DFT results

Task: estimate the r²SCAN result for BaPt2Au (space group P63/mmc).
Answer: net magnetisation 0.00 μB per formula unit

Task: estimate the r²SCAN result for Ba2O7SrZr2 (space group C2/m).
Answer: net magnetisation 0.00 μB per formula unit

Task: estimate the WC result for Fe2Ni (space group Fm-3m) (remark: another spin order may be lower).
Answer: net magnetisation 6.32 μB per formula unit

Task: estimate the r²SCAN result for Sr15LaTa7TcO24N8 (space group P1).
Answer: net magnetisation 0.00 μB per formula unit

Q: What does HISS give for Bi3O9ScV2 (space group C2/m) (remark: another spin order may be lower)?
A: The net magnetisation is 2.00 μB per formula unit.

Task: estimate the PBE result for CaMg2Pt (space group Cmcm).
Answer: net magnetisation 0.00 μB per formula unit

Q: What does r²SCAN give for CuInMg2Se4 (space group I-42m)?
A: The net magnetisation is 0.00 μB per formula unit.

Q: What does r²SCAN give for Ba3O6Ru (space group P2_1/c)?
A: The net magnetisation is 0.00 μB per formula unit.

Q: What does r²SCAN give for AgLuMgTe3 (space group R3m)?
A: The net magnetisation is 0.00 μB per formula unit.

Task: estimate the HSE06 result for CuF4Na2 (space group P2_1/c).
Answer: net magnetisation 1.00 μB per formula unit

Task: estimate the r²SCAN result for Tl2Te3 (space group Pbam).
Answer: net magnetisation 0.00 μB per formula unit

Q: What does r²SCAN+D4 give for Ga2I6Zr (space group R-3)?
A: The net magnetisation is 0.00 μB per formula unit.